formula & symmetry & system & theory & E_vac − E_CBM [eV] \\
\hline
LaCoO3 & Pnma & (100) face, 5.3 Å slab & DFT-PBEsol & 4.27 \\